{"formula": "Ba2CaRuSe6", "sg": "I4/m, No. 87", "xc": "r2SCAN", "total magnetic moment [μB/formula unit]": 0.00}
{"formula": "EuCa2SnPb3", "sg": "C2/c, No. 15", "xc": "HSE06", "remark": "another spin order may be lower", "total magnetic moment per formula unit [μ_B]": 7.06}
{"formula": "Al2GeO5", "sg": "Cmcm, No. 63", "xc": "r²SCANh", "net magnetic moment [μB per formula unit]": 0.00}
{"formula": "LiNd3CuTa(Te2O6)(SO4)4(TeO3)2", "sg": "P1, No. 1", "xc": "r²SCAN+U", "remark": "4f moments left out", "magnetic moment per formula unit [μB]": 0.00}
{"formula": "CoPd", "sg": "Pmmn", "xc": "PBEsol", "remark": "another spin order may be lower", "total spin moment [μB per formula unit]": 2.11}
{"formula": "MnTaW6Se16", "sg": "Amm2, No. 38", "xc": "r2SCAN", "net moment per formula unit [μB]": 0.00}
{"formula": "LiBeSc5V2N8", "sg": "P3m1, No. 156", "xc": "r2SCAN", "net magnetic moment [μB per formula unit]": 0.00}
{"formula": "Cs4Ca3InBr12", "sg": "Im-3m, No. 229", "xc": "r²SCAN+rVV10", "total spin moment [μB/formula unit]": 0.00}
{"formula": "Sc3Ni6Si2", "sg": "Im-3m, No. 229", "xc": "PBEsol", "net magnetic moment [μB per formula unit]": 0.00}
{"formula": "Na2PdZnH6", "sg": "Fm-3m, No. 225", "xc": "PBEsol", "total magnetic moment [μB/formula unit]": 0.00}
{"formula": "Lu4Zr3O12", "sg": "P-1", "xc": "r²SCAN+rVV10", "net magnetic moment [μB/formula unit]": 0.00}
{"formula": "Nd2NiO4", "sg": "I4/mmm", "xc": "r²SCAN+U", "remark": "4f moments left out", "total magnetic moment per formula unit [μ_B]": 0.00}
{"formula": "Ir2FeSn", "sg": "Fm-3m", "xc": "r2SCAN", "remark": "another spin order may be lower", "total magnetic moment [μB per formula unit]": 4.58}
{"formula": "YRu2P2", "sg": "I4/mmm, No. 139", "xc": "PBE", "magnetic moment per formula unit [μB]": 0.00}
{"formula": "Ni2ZnGe", "sg": "Fm-3m", "xc": "r2SCAN", "magnetic moment per formula unit [μB]": 0.00}
{"formula": "MoVS3Te", "sg": "P3m1, No. 156", "xc": "LDA", "remark": "another spin order may be lower", "total spin moment [μB per formula unit]": 0.63}
{"formula": "CsRuPt3P2", "sg": "I4/mmm", "xc": "r2SCAN", "total spin moment per formula unit [μB]": 0.00}
{"formula": "D022 Pd3In", "xc": "r2SCAN", "total magnetic moment per formula unit [μB]": 0.00}
{"formula": "Cs2BF3(BF4)2", "sg": "C2, No. 5", "xc": "PBEsol", "net magnetic moment [μB/formula unit]": 0.00}
{"formula": "Nb2SeS2", "sg": "P2_1/m, No. 11", "xc": "r²SCAN+rVV10", "remark": "the magnetic order is undecided", "net moment [μB/formula unit]": 0.1}
{"formula": "BaHfWO6", "sg": "P312, No. 149", "xc": "r2SCAN", "total spin moment [μB per formula unit]": 0.00}
{"formula": "CuGaSeS", "sg": "I2_12_12_1, No. 24", "xc": "r2SCAN", "total spin moment [μB/formula unit]": 0.00}
{"formula": "Cu5TeS4", "sg": "Pc, No. 7", "xc": "r2SCAN", "net magnetic moment [μB/formula unit]": 0.00}
{"formula": "GeRuO4", "sg": "P-42_1m, No. 113", "xc": "r2SCAN", "magnetic moment [μB per formula unit]": 0.00}
{"formula": "Heusler TiCo2Si", "xc": "WC", "net moment [μB/formula unit]": 1.99}
{"formula": "CrMoCl6", "sg": "R3, No. 146", "xc": "PBE", "magnetic moment [μB per formula unit]": 6.0}
{"formula": "EuFe2Br8", "sg": "C2/m", "xc": "r²SCAN+U+rVV10", "magnetic moment per formula unit [μB]": 0.00}
{"formula": "Ca2Co2GaSi3", "sg": "Amm2", "xc": "r2SCAN", "net moment per formula unit [μB]": 0.00}
{"formula": "FeSb3O6", "sg": "P-1, No. 2", "xc": "r²SCAN+U+rVV10", "total spin moment [μB/formula unit]": 0.00}
{"formula": "KBC2N4", "sg": "I-42d, No. 122", "xc": "r2SCAN", "total magnetic moment [μB/formula unit]": 0.00}
{"formula": "La6Zn5In", "sg": "Cmmm", "xc": "r2SCAN", "net moment per formula unit [μB]": 0.00}
{"formula": "Fe2CoPd", "sg": "I4/mmm, No. 139", "xc": "r2SCAN", "remark": "another spin order may be lower", "magnetic moment [μB/formula unit]": 7.78}